Simulation summary

## tetragonal Be1 Fe2 Ir4 Mg1 [I4$_{1}$/amd]
DFT (r2SCAN) results
bulk elastic modulus: 236 GPa

## V6IrSb [Pm-3]
DFT (r2SCAN) results
CIELAB lightness: 85
redness (a*): -1
color parameter b*: 2
chroma (C*$_{ab}$): 2

## Mg2Rh5GaB2 [P4/mbm]
DFT (r2SCAN) results
modulus of elasticity in shear: 99.8 GPa
modulus of elasticity in tension: 257 GPa
Poisson's ratio σ: 0.29
crystallographic density D$_{x}$: 8.58 g cm⁻³
bulk modulus of elasticity: 199 GPa
universal anisotropy index A^U: 0.12

## rhombohedral Cu2 Pt3 [R$\bar{3}$m], under 8 GPa
DFT (PBEsol) results
remark: without LO-TO splitting
highest phonon wavenumber at q = 0 (without LO–TO splitting): 266 1/cm

## tetragonal Cu2 F7 K2 Rb1 [I4/mmm]
hybrid DFT (HSE06) results
theoretical smallest direct gap: 3.53 eV

## trigonal silicon disulfide [P3$_{2}$21]
HISS results
theoretical energy band gap: 4.07 eV

## orthorhombic Ir6 Y5 Zr1 [Immm]
DFT (r2SCAN) results
⟨q$_{Bader}$⟩(Y): 1.69 e
⟨q$_{Bader}$⟩(Zr): 1.78 e
⟨q$_{Bader}$⟩(Ir): -1.71 e

## tetragonal Al1 B1 Cu2 S4 [I$\bar{4}$], S monovacancy
r2SCAN with HSE06 band edges results
zero-phonon transition energy for hole capture by the q = -1 defect: 2.31 eV
relaxation energy E$_{rel}$ (hole capture, initial charge -1): 0.27 eV
average phonon energy for hole capture in charge state -1: 44 meV
lower limit on the Huang–Rhys factor for hole capture by a center of charge -1: 6.0
classical barrier ΔE$_{b}$ for non-radiative hole capture in the -1 charge state: 3.93 eV
E$_{em}$ (radiative h⁺ capture, initial charge -1): 2.05 eV

## tetragonal Ag1 Al2 Se4 [I$\bar{4}$]
r2SCAN+rVV10 results
modulus of elasticity in shear: 8.3 GPa
modulus of elasticity in tension: 23.1 GPa
Poisson's ratio σ: 0.39
crystallographic density D$_{x}$: 4.53 g cm⁻³
bulk modulus of elasticity: 36.3 GPa
universal anisotropy index A^U: 2.2

## Sr2Zn3Al5 [P-4m2]
DFT (r2SCAN) results
a-axis length: 4.341 Å
unit-cell edge length c: 11.16 Å
crystallographic density D$_{x}$: 3.997 g cm⁻³
mean distance to the closest neighbouring atom: 2.749 Å

## triclinic C$_{19}$H$_{17}$N$_{3}$ [P$\bar{1}$]
r2SCAN+rVV10 results
E$_{hull}$: 216 meV atom⁻¹
cohesive energy of the solid: 5.11 eV per atom
crystallographic density D$_{x}$: 1.34 g cm⁻³

## hexagonal As1 Bi1 C2 Ti4 [P$\bar{6}$m2]
DFT (r2SCAN) results
cell volume per atom: 14.6 Å^3/atom